{"formula": "Cu2TaTiSi4", "sg": "P4mm, no. 99", "xc": "r2SCAN", "ρλ figure of merit along the worst transport axis [×10⁻¹⁶ Ω m²]": 104}
{"formula": "Re3P4", "sg": "C2/m, no. 12", "xc": "r2SCAN", "ρλ figure of merit along the worst transport axis [×10⁻¹⁶ Ω m²]": 33.2}
{"formula": "Sn4PtRh2", "sg": "C2/m, no. 12", "xc": "r2SCAN", "ρλ figure of merit along the worst transport axis [×10⁻¹⁶ Ω m²]": 32.4}
{"formula": "Sn5RhCa", "sg": "P4/mmm, no. 123", "xc": "r2SCAN", "ρλ figure of merit along the worst transport axis [×10⁻¹⁶ Ω m²]": 22.1}